{"formula": "YBiS₃", "sg": "P2₁/m", "xc": "r²SCAN+rVV10", "mean Bader charge (Y) [e]": 2.03, "mean Bader charge (Bi) [e]": 1.33, "mean Bader charge (S) [e]": -1.12}
{"formula": "Co₂MnGe", "sg": "P4/mmm", "xc": "r2SCAN meta-GGA", "mean Bader charge (Co) [e]": -0.28, "mean Bader charge (Mn) [e]": 0.57, "mean Bader charge (Ge) [e]": -0.02}
{"formula": "Ga₂Ge₂O₇", "sg": "P2₁/c", "xc": "r2SCAN meta-GGA", "mean Bader charge (Ga) [e]": 2.03, "mean Bader charge (Ge) [e]": 2.55, "mean Bader charge (O) [e]": -1.31}
{"formula": "Na3BaSr2Sb3", "sg": "Amm2", "xc": "r²SCAN+rVV10", "mean Bader charge (Na) [e]": 0.77, "mean Bader charge (Ba) [e]": 1.24, "mean Bader charge (Sr) [e]": 1.39, "mean Bader charge (Sb) [e]": -2.11}
{"formula": "Ni₃Rh₄Si", "sg": "I4/mmm", "xc": "r2SCAN meta-GGA", "mean Bader charge (Ni) [e]": 0.26, "mean Bader charge (Rh) [e]": -0.41, "mean Bader charge (Si) [e]": 0.86}
{"formula": "Ra₂AcAg₅S₆", "sg": "C2/m", "xc": "r²SCAN+rVV10", "mean Bader charge (Ag) [e]": 0.32, "mean Bader charge (Ra) [e]": 1.52, "mean Bader charge (Ac) [e]": 2.02, "mean Bader charge (S) [e]": -1.11}
{"formula": "SrMg₂ReN₄", "sg": "Pmn2₁", "xc": "r2SCAN meta-GGA", "mean Bader charge (Sr) [e]": 1.50, "mean Bader charge (Mg) [e]": 1.69, "mean Bader charge (Re) [e]": 2.07, "mean Bader charge (N) [e]": -1.74}
{"formula": "NaMn₂InBr₆", "sg": "C2/c", "xc": "r²SCAN+U+rVV10", "mean Bader charge (Na) [e]": 0.88, "mean Bader charge (Mn) [e]": 1.32, "mean Bader charge (In) [e]": 0.74, "mean Bader charge (Br) [e]": -0.71}
{"formula": "Y₃Pt₈Au", "sg": "R3m", "xc": "r2SCAN meta-GGA", "mean Bader charge (Y) [e]": 1.84, "mean Bader charge (Pt) [e]": -0.64, "mean Bader charge (Au) [e]": -0.37}
{"formula": "Sc₁₂ZrAl₃", "sg": "P4/mmm", "xc": "r2SCAN meta-GGA", "mean Bader charge (Sc) [e]": 0.83, "mean Bader charge (Zr) [e]": -2.43, "mean Bader charge (Al) [e]": -2.33}
{"formula": "Au₈Al₂Ge", "sg": "C2/m", "xc": "r2SCAN meta-GGA", "mean Bader charge (Au) [e]": -0.56, "mean Bader charge (Al) [e]": 1.99, "mean Bader charge (Ge) [e]": 0.50}
{"formula": "Mg2Au5Al", "sg": "Pbam", "xc": "r2SCAN meta-GGA", "mean Bader charge (Mg) [e]": 1.64, "mean Bader charge (Au) [e]": -1.04, "mean Bader charge (Al) [e]": 1.92}
{"formula": "BaBr₄", "sg": "P1̄", "xc": "r²SCAN+rVV10", "mean Bader charge (Ba) [e]": 1.58, "mean Bader charge (Br) [e]": -0.39}
{"formula": "Y₃Pd₂Ag₂", "sg": "Cmmm", "xc": "r2SCAN meta-GGA", "mean Bader charge (Y) [e]": 1.65, "mean Bader charge (Pd) [e]": -1.19, "mean Bader charge (Ag) [e]": -1.29}
{"formula": "CrNbTe₄", "sg": "P2/m", "xc": "r²SCAN+rVV10", "mean Bader charge (Cr) [e]": 0.97, "mean Bader charge (Nb) [e]": 1.33, "mean Bader charge (Te) [e]": -0.57}
{"formula": "Ba₃ZnPu₂O₉", "sg": "P3̄m1", "xc": "r²SCAN+U", "mean Bader charge (Ba) [e]": 1.59, "mean Bader charge (Zn) [e]": 1.39, "mean Bader charge (Pu) [e]": 2.52, "mean Bader charge (O) [e]": -1.25}